Computed values

LDA run on Heusler Fe₂SnTi finished: unit-cell volume = 207.2 Å³, number of atoms in the cell = 16
revPBE run on erbium aluminum garnet (ErAG) finished: unit cell volume (160 atoms) = 1782 Å³
r2SCAN run on Ta-Ru compound TaRu₃ [P-6m2, No. 187] finished: cell volume (Z = 1) = 58.52 Å³
r2SCAN run on titanium nitride Ti₃N₂ [C2/m, No. 12] finished: unit-cell volume (20 atoms) = 225.6 Å³
MACE-MPA-0 (machine-learned potential) run on AlCu₂Ga₂InO₈ [Pm, No. 6] finished: cell volume V (14 atoms) = 157.5 Å³
PBE+D3(BJ) run on Al₂As₂GaInSb₂ [Pmm2, No. 25] finished: unit cell volume = 220.5 Å³, number of formula units Z = 1
r2SCAN run on CeCu2Al3 [P6/mmm] finished: unit cell volume (Z = 1) = 103.0 Å³
PET-MAD-S 1.6 (machine-learned potential) run on Ru-Sn compound RuSn₂ [I4/mcm, No. 140] finished: cell volume V = 234.0 Å³, number of formula units Z = 4